First-principles data

We ran r²SCAN with spin–orbit coupling on YSc2Fe9 (R-3m) and found that its magnetic polarization J (spin only) is 1.24 T. When Y2CoRuGa (Imm2, orthorhombic) is calculated with r²SCAN with spin–orbit coupling, the magnetic polarization J (spin only) is 0.18 T. When Fe2NiAu (P4mm, tetragonal) is calculated with r²SCAN with spin–orbit coupling, the magnetic polarization J (spin only) is 1.46 T. When Fe2Ga (Pnma, orthorhombic) is calculated with r²SCAN with spin–orbit coupling, the magnetic polarization J (spin only) is 1.57 T.